First-principles data

With strained cells' levels (r²SCAN, without spin-orbit coupling), we obtain for HgBe2Te3 in No. 9 a valence-band deformation potential of 2.0 eV.
Calculations on Ba3BiN in P63/mmc with strained cells' levels (r²SCAN, without spin-orbit coupling) yield a valence-band deformation potential of 1.6 eV.
With strained cells' levels (r²SCAN, without spin-orbit coupling), we obtain for InGaAsP in No. 160 a valence-band deformation potential of 3.3 eV.
Calculations on Sr2SiS4 in No. 11 with strained cells' levels (r²SCAN, without spin-orbit coupling) yield a valence-band deformation potential of 2.3 eV.
Calculations on RbNaTe in P4/nmm with strained cells' levels (r²SCAN, without spin-orbit coupling) yield a valence-band deformation potential of 1.9 eV.
With strained cells' levels (r²SCAN, without spin-orbit coupling), we obtain for Mg3CdS4 in No. 31 (temperature: 900, bands: hse06, carriers: holes, doping: 19) a valence-band deformation potential of 2.1 eV.
Calculations on Cs4TiSiAs4 in I222 (temperature: 900, bands: hse06, carriers: holes, doping: 19) with strained cells' levels (r²SCAN, without spin-orbit coupling) yield a valence-band deformation potential of 0.9 eV.
With strained cells' levels (r²SCAN, without spin-orbit coupling), we obtain for K2InGaSn4 in No. 9 (temperature: 600, bands: hse06, carriers: holes, doping: 19) a valence-band deformation potential of 2.7 eV.
With strained cells' levels (r²SCAN, without spin-orbit coupling), we obtain for Ba2ZnSb2 in No. 72 a valence-band deformation potential of 1.7 eV.
With strained cells' levels (r²SCAN, without spin-orbit coupling), we obtain for Ga2AlTe3 in No. 12 (temperature: 600, bands: hse06, carriers: holes, doping: 19) a valence-band deformation potential of 2.0 eV.